Computed values

HfThN2 (space group No. 166) | PBEsol | formation energy -1.77 eV/atom
Zr3Sc2N6 (space group No. 12) | r²SCAN | formation energy -1.90 eV/atom
Sn2Ir3Sr (space group No. 191) | r²SCAN | formation energy -0.35 eV/atom
CuCd5O6 (space group No. 157) | HSE06 (remark: doubtful: it includes the strain energy of another functional's geometry) | formation energy -0.91 eV/atom
BeMg2Br6 (space group No. 15) | r2SCAN+rVV10 | formation energy -1.43 eV/atom
Ba2SeH2 (space group No. 164) | LDA | formation energy -1.17 eV/atom
Ti4SiN3 (space group P63/mmc) | r²SCAN | formation energy -1.62 eV/atom
SnCdAu2SeSTe2 (space group No. 8) | HSE06 (remark: doubtful: it includes the strain energy of another functional's geometry) | formation energy -0.24 eV/atom
RhIn3Li3O8 (space group No. 166) | r²SCAN | formation energy -1.71 eV/atom
PuPbTl2Br8 (space group No. 10) | r2SCAN+rVV10 | formation energy -1.19 eV/atom
ZnRb2GeSe4 (space group No. 132) | BEEF-vdW | formation energy -0.71 eV/atom
GaV2Nb (space group No. 225) | r²SCAN | formation energy -0.31 eV/atom
AlP1−xAsx (x = 0.754) (space group No. 216), random solid solution | r²SCAN | formation energy -0.65 eV/atom
ordered In0.2Ga0.8As (space group No. 4) | r2SCAN+rVV10 | formation energy -0.41 eV/atom
ZrPTe (space group No. 71) | r²SCAN | formation energy -1.06 eV/atom
C22H22Cl2S2 (space group No. 2) | r2SCAN+rVV10 | formation energy -0.08 eV/atom
PtBa2Ge2Si (space group No. 25) | r2SCAN+rVV10 | formation energy -0.75 eV/atom
Cd3NaO4 (space group No. 221) | r²SCAN | formation energy -1.18 eV/atom
SnCdRb2Br6 (space group No. 146) | r²SCAN | formation energy -1.48 eV/atom
TlGeIO6 (space group No. 149) | r²SCAN | formation energy -0.89 eV/atom
NpKO3 (space group No. 62) | r²SCAN | formation energy -2.99 eV/atom
Rb2PtBr6O18 (space group No. 148) | r²SCAN | formation energy -0.17 eV/atom
RbIF (space group No. 139) | LDA (remark: doubtful: it includes the strain energy of another functional's geometry) | formation energy -2.03 eV/atom
ZnNiAuHf (space group No. 216) | HSE06 | formation energy -0.36 eV/atom